Computed values

Pm-3m ScPt3(100) on P21/c ZnAs2(100) by r²SCAN+rVV10 → shortest interatomic distance across the interface 2.46 Å, interface dipole 0.99 eV
half-Heusler DyNiSb(110) deposited on orthorhombic BaAu2P4(001) by r²SCAN+rVV10 → shortest interatomic distance across the interface 2.27 Å
hexagonal WN(0001) deposited on trigonal SiO2(01-11) by r²SCAN+rVV10 → shortest interatomic distance across the interface 1.96 Å, interface dipole 0.74 eV
Fm-3m Cu(111) on R-3m CuCrO2(1-102) by r²SCAN+rVV10 → shortest interatomic distance across the interface 2.01 Å, interface dipole 0.775 eV
Fm-3m TaC(100) on Pmn21 Cu2ZnSiS4(110) by r²SCAN+rVV10 → shortest interatomic distance across the interface 2.30 Å, interface dipole -0.46 eV
Fm-3m Co2FeGa(100) on P4/nmm PbBrF(001) by r²SCAN+rVV10 → shortest interatomic distance across the interface 2.55 Å, interface dipole -0.28 eV
hexagonal Pt2B(0001) deposited on scheelite-type CaZnF4(101) by r²SCAN+rVV10 → shortest interatomic distance across the interface 2.07 Å, interface dipole -0.13 eV
Fm-3m LaMg3(110) on F-43m BeSe(110) by r²SCAN+rVV10 → shortest interatomic distance across the interface 2.77 Å, interface dipole -0.395 eV
I4/mcm Mo5Si3(110) on F-43m CdS(110) by r²SCAN+rVV10 → shortest interatomic distance across the interface 2.22 Å, interface dipole -0.13 eV
hexagonal Co(0001) deposited on rhombohedral SmSI(0001) by r²SCAN+rVV10 → shortest interatomic distance across the interface 2.60 Å, interface dipole 1.13 eV
β′-TaRu(110) deposited on monoclinic AlGa3N4(010) [wurtzite (11-20)] by r²SCAN+rVV10 → shortest interatomic distance across the interface 1.93 Å, interface dipole 0.41 eV
Cmc21 MoP2(010) on R-3m KYS2(0001) by r²SCAN+rVV10 → shortest interatomic distance across the interface 3.14 Å, interface dipole 2.80 eV
CrB-type NiB(010) deposited on antifluorite Na2Te(110) by r²SCAN+rVV10 → shortest interatomic distance across the interface 2.73 Å, interface dipole 2.14 eV
hexagonal LiPd(10-11) deposited on hexagonal GaN(10-10) by r²SCAN+rVV10 → shortest interatomic distance across the interface 1.98 Å, interface dipole -0.800 eV
R-3m LiPb(11-20) on R3m MoS2(0001) by r²SCAN+rVV10 → shortest interatomic distance across the interface 2.56 Å, interface dipole -0.909 eV
monoclinic CuAl(11-2) deposited on monoclinic Ba3P14(011) by r²SCAN+rVV10 → shortest interatomic distance across the interface 2.22 Å
TiSi2(010) (Cmcm) deposited on chalcopyrite CuAlTe2(110) by r²SCAN+rVV10 → shortest interatomic distance across the interface 2.36 Å, interface dipole -0.950 eV
cubic Ir(111) deposited on cubic SiC2N4(111) by r²SCAN+rVV10 → shortest interatomic distance across the interface 2.16 Å
F-43m BeTe(100) on F-43m GaAs(100), fit 2 by r²SCAN+rVV10 → shortest interatomic distance across the interface 2.25 Å
fcc Ag(111) deposited on rhombohedral KPrO2(10-14) by r²SCAN+rVV10 → shortest interatomic distance across the interface 2.34 Å, interface dipole 2.00 eV
Pm-3m ThRh3(111) on P-3m1 ZrS2(0001) by r²SCAN+rVV10 → shortest interatomic distance across the interface 2.28 Å, interface dipole -1.55 eV
cubic Fe4N(100) deposited on orthorhombic BaI2(100) by r²SCAN+rVV10 → shortest interatomic distance across the interface 2.69 Å, interface dipole 0.28 eV
tetragonal Mo2B(001) deposited on monoclinic ZnAs2(100) by r²SCAN+rVV10 → shortest interatomic distance across the interface 2.44 Å, interface dipole 0.63 eV
Fm-3m Al(110) on F-43m GaN(110) by r²SCAN+rVV10 → shortest interatomic distance across the interface 1.86 Å, interface dipole -0.34 eV